{"formula": "CoPd", "sg": "P-6m2", "xc": "SevenNet-0 (machine-learned potential)", "volume of the unit cell (2 atoms) [Å³]": 27.03, "volume per atom [Å³]": 13.51}
{"formula": "Li6AsP", "sg": "P-6m2", "xc": "r²SCAN", "volume of the unit cell [Å³]": 121.4, "number of formula units Z": 1, "volume per atom [Å³]": 15.18}
{"formula": "V3Ru4Cu", "sg": "R-3m", "xc": "r²SCAN", "volume of the unit cell (hexagonal axes) [Å³]": 315.1, "number of formula units Z": 3, "volume per atom [Å³]": 13.13}
{"formula": "BLaNRh", "sg": "P4/nmm", "xc": "LDA", "volume of the unit cell [Å³]": 107.8, "number of formula units Z": 2}